Task: estimate the r2SCAN result for SrO2 in I4/mmm, #139.
Answer: cell volume 84.11 Å³ and number of formula units Z 2

Q: What does PET-OMat-S (machine-learned potential) give for CsYCr2O6 in P4/mmm?
A: The cell volume (10 atoms) is 120.6 Å³.

Task: estimate the r2SCAN+rVV10 result for rutile GeO2 in P42/mnm.
Answer: cell volume (6 atoms) 55.44 Å³

Q: What does PBE give for NiCuAg in Cmcm, #63?
A: The cell volume (12 atoms) is 162.9 Å³.

Q: What does rev-vdW-DF2 give for GeSb2Se2Te2 in R3m, #160?
A: The cell volume (hexagonal axes) is 597.8 Å³ and the number of formula units Z is 3.

Q: What does r2SCAN give for GeSi2C2Sn in Cm, #8?
A: The cell volume is 182.3 Å³ and the number of formula units Z is 2.

Task: estimate the HSE06 result for TiVO4 in C2221.
Answer: cell volume (Z = 4) 267.1 Å³

Task: estimate the r2SCAN result for Pb2OsO6 in P42/mnm.
Answer: cell volume 272.0 Å³ and number of formula units Z 2

Task: estimate the rev-vdW-DF2 result for NbMoTe4 in Amm2, #38.
Answer: cell volume 311.5 Å³ and number of formula units Z 2

Q: What does PBEsol give for TaNbWCo9 in R3m, #160?
A: The cell volume (hexagonal axes) is 409.5 Å³, the number of atoms in the cell is 36 and the volume per atom is 11.38 Å³.

Q: What does r2SCAN give for Zr2Os3Al in P63/mmc, #194?
A: The cell volume (12 atoms) is 200.4 Å³ and the volume per atom is 16.70 Å³.

Q: What does GFN1-xTB (tight binding) give for Al6PAs5 in P3m1, #156?
A: The cell volume (12 atoms) is 259.1 Å³ and the volume per atom is 21.59 Å³.

Q: What does SCAN give for Cd2STe in P3m1?
A: The cell volume is 119.2 Å³ and the number of atoms in the cell is 4.

Task: estimate the HSE06 result for Pb3HgS4 in P4/mmm, #123.
Answer: cell volume 202.9 Å³ and number of atoms in the cell 8

Task: estimate the HSE06 result for Sc2Te3 in Fddd, #70.
Answer: cell volume 2410 Å³, number of atoms in the cell 80 and volume per atom 30.12 Å³

Q: What does PBE give for GaSc2AlN4 in Pm?
A: The cell volume is 101.9 Å³ and the number of formula units Z is 1.

Q: What does PBEsol give for CrHf2Pd in Fm-3m?
A: The cell volume is 264.5 Å³, the number of formula units Z is 4 and the volume per atom is 16.53 Å³.

Q: What does HSE06 give for Y2GaAl in Fm-3m, #225?
A: The cell volume is 368.6 Å³ and the number of atoms in the cell is 16.

Task: estimate the r2SCAN result for HfGa2Al3 in P-4m2, #115.
Answer: cell volume (6 atoms) 106.5 Å³

Q: What does PBE give for NbMoAlC in P-6m2, #187?
A: The cell volume (8 atoms) is 112.6 Å³.

Q: What does r2SCAN give for ThCr2Si2-type SrCo2Si2 in I4/mmm, #139?
A: The cell volume is 165.2 Å³ and the number of atoms in the cell is 10.

Q: What does r2SCAN give for Fe2Ge3 in R-3c, #167?
A: The cell volume (hexagonal axes, 30 atoms) is 466.5 Å³ and the volume per atom is 15.55 Å³.

Q: What does r2SCAN give for Zr4FeIr3 in I4/mmm, #139?
A: The cell volume is 281.6 Å³ and the number of atoms in the cell is 16.

Q: What does PBE+rVV10L give for Ba2TiRuO6 in Fm-3m, #225?
A: The cell volume (40 atoms) is 514.8 Å³ and the volume per atom is 12.87 Å³.

Task: estimate the HSE06 result for Ag3Sc2InSe6 in C2/m, #12.
Answer: cell volume 653.4 Å³ and number of formula units Z 2

Q: What does PET-OMAD-S (machine-learned potential) give for HfTi2N2 in Immm?
A: The cell volume (Z = 2) is 120.3 Å³.

Task: estimate the LDA result for GaB3As3Sb in P3m1, #156.
Answer: cell volume 131.0 Å³ and number of atoms in the cell 8

Q: What does PBEsol+D3 give for cubic perovskite PbGeO3?
A: The cell volume is 56.28 Å³ and the number of formula units Z is 1.

Task: estimate the r2SCAN result for Mg2NH in R-3m, #166.
Answer: cell volume (hexagonal axes) 154.3 Å³, number of formula units Z 3 and volume per atom 12.86 Å³

Task: estimate the PBEsol result for HfV4W in F-43m.
Answer: cell volume 352.2 Å³, number of formula units Z 4 and volume per atom 14.67 Å³

Task: estimate the SevenNet-0 (machine-learned potential) result for Sr2LuRuO6 in P4/mmm (remark: not the ground state).
Answer: cell volume 140.4 Å³, number of formula units Z 1 and volume per atom 14.04 Å³

Q: What does HSE06 give for Mg2SnSiN4 in Aem2, #39?
A: The cell volume is 389.0 Å³ and the number of formula units Z is 4.